DFT results

## hexagonal ZrTiInC (#187)
DFT-PBEsol results
phonon-limited resistivity at 300 K: 13.7 μΩ cm

## rock-salt TiN (Fm-3m)
DFT-PBEsol results
phonon-limited resistivity at 300 K: 14.2 μΩ cm
lab value: resistivity = 25 μΩ cm (rock-salt)

## Ir, +3% biaxial strain in the (001) plane, other dimensions held
DFT (r2SCAN) results
phonon-limited resistivity at 300 K: 6.9 μΩ cm
lab value: unstrained Ir (Fm-3m): resistivity = 5.3 μΩ cm (298 K, near room temperature)

## B2 MgRh
DFT-PBEsol results
phonon-limited resistivity at 300 K: 5.1 μΩ cm

## hexagonal NiCu3 (#187)
DFT-PBEsol results
phonon-limited resistivity at 300 K: 3.2 μΩ cm
lab value: Cu0.75Ni0.25 (alloy, Fm-3m): resistivity = 30.6 μΩ cm (polycrystal, 293 K, annealed, nominal composition)

## orthorhombic YAlSi (#63)
DFT-PBEsol results
phonon-limited resistivity at 300 K: 16.8 μΩ cm

## tetragonal SrGaN (#129)
DFT-PBEsol results
phonon-limited resistivity at 300 K: 28.9 μΩ cm

## MoTc2Si (Fm-3m)
DFT (r2SCAN) results
phonon-limited resistivity at 300 K: 28.2 μΩ cm

## hexagonal BaLi5 (#191)
DFT-PBEsol results
phonon-limited resistivity at 300 K: 51.0 μΩ cm

## cubic NaIn2 (#227)
DFT (r2SCAN) results
phonon-limited resistivity at 300 K: 33.1 μΩ cm

## Ca2Pd2Cd (Immm)
DFT-PBEsol results
phonon-limited resistivity at 300 K: 7.7 μΩ cm

## YCuSi (P63/mmc)
DFT (r2SCAN) results
phonon-limited resistivity at 300 K: 45.7 μΩ cm

## hexagonal ordered Ti0.5Zr0.5N (#187)
DFT (r2SCAN) results
phonon-limited resistivity at 300 K: 20.5 μΩ cm

## BaIn4 (I4/mmm)
DFT (r2SCAN) results
phonon-limited resistivity at 300 K: 28.2 μΩ cm

## WTiC2 (P-4m2)
DFT-PBEsol results
phonon-limited resistivity at 300 K: 26.3 μΩ cm

## tetragonal SnP
DFT (r2SCAN) results
phonon-limited resistivity at 300 K: 8.6 μΩ cm